Computed values

[r²SCAN+rVV10] melt-quenched amorphous Hf0.42Ti0.31Ta0.27O2.13 (remark: a learned potential made the glass): mean Born charge (Hf) = 5.24 e, mean Born charge (O) = -2.52 e, mean Born charge (Ta) = 6.13 e, mean Born charge (Ti) = 4.86 e
[r2SCAN] (301) tetragonal Nb4CrSi3 surface (I4/mcm, no. 140): work function = 4.08 eV
[HSE06+D3] monoclinic C6H6BFO2 (P21/c, no. 14), -1% isotropic strain within the (010) plane: electron effective mass = 2.66 electron masses
[HSE06] tetragonal Ti4NiPd (P4/mmm, no. 123): density of states within about 0.2 eV of the Fermi level = 0.514 states/eV per atom, shear modulus (Hill average) = 60.60 GPa, Young's modulus (Hill average) = 160.9 GPa, elastic constant C11 = 258.5 GPa, elastic constant C12 = 85.44 GPa, elastic constant C13 = 137.6 GPa
[r²SCAN+D3(BJ)] tetragonal Ba4SrCa3 (P4/mmm, no. 123), neutral Sr on the Ba site, 32 atoms per supercell, pure elements as reference: formation energy = -0.02 eV
[r2SCAN] V1.25Mo3.75Si3 (I4/mcm, no. 140), random solid solution: mixing energy = -15.4 meV/atom, interaction parameter = -0.132 eV per shared site, density = 7.59 g/cm³, volume above Vegard's law = 0.2 %
[PBEsol+DMFT at 600 K with a fixed double counting] hexagonal Cr2ZnC (P63/mmc, no. 194), double counting: fixed, bands: pbesol, kelvin: 600: magnetic ions' share of the states at the poorer edge of the gap by DMFT, taken as 0 if there is no gap or a wide band sets it = 0.00 %
[r²SCAN+rVV10 and r²SCAN] orthorhombic CsCdAuS2 (Cmme, no. 67): strongest infrared line = 199 cm-1, strongest infrared line's intensity = 285 km/mol, total infrared intensity = 794 km/mol, highest polar longitudinal frequency = 342 cm-1
[LDA] θ-TaN (P-6m2, no. 187), -1.2% isotropic strain within the (10-10) plane: density of states within about 0.2 eV of the Fermi level = 0.040 states/eV per atom, energy relative to the unstrained cell = 8.213 meV/atom, mean in-plane stress, positive in tension = -10.64 GPa
[r2SCAN] hexagonal YMgIn (P63/mmc, no. 194): wavelength (dip in reflectance) = 490 nm, reflectance (dip in reflectance) = 40 %
[r²SCAN+U] tetragonal Rb3V2F7 (I4/mmm, no. 139): Neel temperature = 55 K, mean field temperature = 104 K, Curie Weiss temperature = -104 K, magnon bandwidth = 18 meV, fastest magnon speed = 7.2 km/s
[HSE06] monoclinic HfO2 (P21/c, no. 14), complex of a C atom occupying an O lattice site and an interstitial Cu atom (remark: the host may rearrange around C_O–Cu_i(-3); a level of C_O–Cu_i may be missing; shallow levels aren't counted): lowest stable charge = -3 e
[r2SCAN] orthorhombic TiNb6Pt (Amm2, no. 38): resistivity times mean free path along worst axis = 10.6 ×10⁻¹⁶ Ω m²
[r²SCAN+rVV10] monoclinic HfS3 (P21/m, no. 11), single Hf ↔ S site swap, charge: 0 (remark: ends as another defect, in which an exchanged atom lies far from the site that it was given): energy to exchange two nearby atoms = 4.37 eV
[r²SCAN+rVV10] NpAsTe (P21/m): mean Bader basin volume (Np) = 21.2 Å³, mean Bader basin volume (As) = 23.9 Å³, mean Bader basin volume (Te) = 33.1 Å³
[r2SCAN] BaMoO3(SeO3) (P21/c): electrons per atom (filled shells, O 2p) = 4.9, band centre from the valence band top (filled shells, O 2p) = -2.34 eV
[r2SCAN] MgTaSn (P4/nmm): plasma frequency = 4.02 eV, rms Fermi velocity = 5.94 ×10⁵ m/s, resistivity times mean free path = 19.2 ×10⁻¹⁶ Ω m², lowest plasma frequency = 1.93 eV, highest plasma frequency = 4.73 eV, resistivity times mean free path along best axis = 14.2 ×10⁻¹⁶ Ω m²
[r2SCAN] cubic Hf4Rh12P (Im-3m, no. 229): absorption of a small sphere in water (400 to 700 nm) = 8.6 μm²/μm³, absorption of a small sphere in water (700 to 1350 nm) = 5.7 μm²/μm³
[MS2] Au3Cu (Pm-3m) (remark: doubtful: the k-mesh, or the interpolation on it, may be too coarse): density of states within about 0.2 eV of the Fermi level = 0.316 states/eV per atom, mean Fermi velocity = 8.310 10⁵ m/s
[r²SCAN+rVV10] ZnInAsTe (R3m), temperature: 300: lattice thermal conductivity along c at 300 K by the Boltzmann equation in r2SCAN = 10.56 W/(m K)
[r²SCAN+rVV10] orthorhombic Mo2RhNi (Pmmm, no. 47): volume = 13.7 Å³ per atom
[r²SCAN+rVV10] trigonal AgGa7Se8 (P-3m1, no. 164): density = 5.14 g/cm³, energy above competing phases = 109 meV/atom, cohesive energy = 3.41 eV/atom, states at Fermi level = 0.12 per eV per atom
[HSE06] tetragonal EuAcS2 (P4/mmm, no. 123): calculated band gap = 0.00 eV
[r²SCAN+rVV10 with HSE06 band edges] monoclinic Ag2CdGeTe2Se2 (C2, no. 5), F atom occupying a Te lattice site, growth conditions giving the lowest defect formation energy: formation energy with Fermi level at valence band top (charge +1) = 0.90 eV, formation energy with Fermi level at valence band top (charge -1) = 2.18 eV